Formula & Space group & Method & Remark & ΔH$_f$ [eV atom⁻¹] & observed \\
\hline
ZrNbNiSi3 & Amm2 & HSE06 & - & -0.53 & - \\
tetragonal Pb$_3$SnSeTe$_3$ & P4/mmm & GAM & - & -0.30 & - \\
tetragonal Y$_2$HfP$_3$ & I4/mmm & LDA & - & -1.59 & - \\
tetragonal Sr$_5$Si$_2$P & I4/mcm & r2SCAN & - & -0.69 & - \\
PdPt2Al4 & C2/m & r2SCAN & doubtful: it includes the strain energy of another functional's geometry & -0.74 & - \\
Na2SO3 & P-3 & PET-OMat (a learned potential that was trained on PBE), at its own relaxed structure and not DFT's & - & -1.68 & formation enthalpy -1.9015 eV/atom (298 K) \\
monoclinic CoZrRuO$_6$ & P2$_1$/c & r²SCAN+U & - & -2.01 & - \\
tetragonal Ta$_2$NbAl & P4/mmm & r2SCAN & - & -0.18 & - \\
M'-dysprosium tantalate & - & r²SCAN0 & - & -3.63 & - \\
monoclinic Sc$_2$TaNbN$_4$O$_2$ & Pm & LAK & doubtful: it includes the strain energy of another functional's geometry & -2.00 & - \\
BPI3Br3 & Pnma & r²SCAN+rVV10 & - & -0.35 & - \\
tetragonal Y$_5$Pd$_2$Zn & I4/mcm & r2SCAN & - & -0.54 & - \\
SnRuTeO7 & P21/c & r²SCAN+rVV10 & - & -1.32 & - \\
monoclinic Ba$_2$AgNi$_3$F$_{12}$ & C2/m & r²SCAN+U & - & -2.72 & - \\
trigonal Cd$_4$Ta$_2$O$_9$ & P-3c1 & r2SCAN & - & -2.16 & - \\
tetragonal Pd$_2$Ag$_2$Al & I4/mmm & PBEsol & - & -0.49 & - \\
monoclinic Ac$_5$Ru$_2$O$_{12}$ & C2/m & r2SCAN & - & -2.87 & - \\
Ca2MgZn4In3 & P-4m2 & r2SCAN & - & -0.29 & - \\
orthorhombic Mg$_6$Rh$_5$Cu & Immm & r2SCAN & - & -0.44 & - \\
monoclinic MgZr$_2$O$_5$ & C2/c & r2SCAN & - & -3.46 & - \\
hexagonal NbRh$_3$ & P6$_3$/mmc & PBEsol & - & -0.54 & - \\
monoclinic CaAgO$_2$ & C2/m & LDA & - & -1.88 & - \\
SrRhPdSn2 & P4/nmm & r2SCAN & - & -0.72 & - \\
monoclinic RbNaNpCl$_5$ & C2/c & r²SCAN+U & - & -2.26 & - \\
tetragonal La$_2$Ru$_4$ZnSi$_3$ & P-4m2 & r²SCAN+SOC & - & -0.68 & - \\
YWC2 & Pnma & r2SCAN & - & -0.38 & - \\
MnGe2Te4 & R-3m & r2SCAN & - & -0.20 & - \\
FeOF & P21 & r²SCAN+U & - & -2.10 & - \\
ZrWSe4 & P2/m & r²SCAN+rVV10 & - & -0.88 & - \\
cubic SrMgAlNbO$_6$ & F-43m & r2SCAN & - & -3.00 & - \\
Hf4PtGe & P4/mcc & r2SCAN & - & -0.73 & - \\
BaCaLa2Te4 & P2/m & r²SCAN+rVV10 & - & -1.87 & - \\